r2SCAN run on Na(N2H4)2(BH4) (space group Cc) (remark: has imaginary modes; without LO-TO splitting) finished: top optical phonon = 3500 cm⁻¹
r2SCAN with HSE06 band edges run on Sc2Mo3O12 (space group Pbcn), V on Sc's site (remark: further charges may be stable) finished: emission width at 300 K (hole capture at charge 0) = 0.66 eV
r2SCAN+rVV10 run on amorphous Si81Ca19 oxynitride with 73% N (remark: a learned potential made the glass) finished: density = 2.963 g/cm³, Young's modulus = 172 GPa, mean coordination of the cations = 4.47, mean bond length = 1.936 Å, formation energy = -1.66 eV/atom
PBEsol run on triclinic Fe3AlInSi3 (space group P-1), +1% biaxial strain in the (001) plane finished: volume = 12.9 Å³ per atom